compound & space group & theory & depth of the opposite-spin VBM below the overall VBM [eV] & conduction band edge splitting ΔE$_{c}$ between spin channels [eV] \\
\hline
Li$_{2}$Mn$_{3}$CrO$_{8}$ & C2/m & r2SCAN+U & 0.79 & 0.75 \\